First-principles data

compound, symmetry, method, net magnetic moment [μB per atom]
Ti5Ru6Sb3, R3m, DFT-r2SCAN, 0.00
HfONH, Pnma, DFT-r2SCAN, 0.00